Calculated properties

According to DFT (r2SCAN), ScTiCo4 (F-43m) has a Curie temperature of 834 K, a mean field temperature of 1220 K, a Curie Weiss temperature of 1220 K and a magnon bandwidth of 881 meV.
At the r²SCAN+U level, V5O12 (C2) shows a Curie temperature of 23 K, a mean field temperature of 59 K, a Curie Weiss temperature of 59 K and a magnon bandwidth of 53 meV.
At the r²SCAN+U+rVV10 level, nickel trifluoride (P2/m) shows a Curie temperature of 6.2 K, a mean field temperature of 16 K, a Curie Weiss temperature of 16 K and a magnon bandwidth of 6.6 meV.
According to r²SCAN+U, RbBaMoF6 (P-31c) has a Curie temperature of 0.31 K, a mean field temperature of 0.38 K, a Curie Weiss temperature of 0.38 K, a magnon bandwidth of 0.086 meV, a spin wave stiffness of 0.45 meV Å² and an exchange stiffness of 0.00 pJ/m.
According to DFT (r2SCAN), La5Ge2Bi2 (Cmce) has a Curie temperature of 36 K, a mean field temperature of 42 K, a Curie Weiss temperature of 42 K and a magnon bandwidth of 200 meV.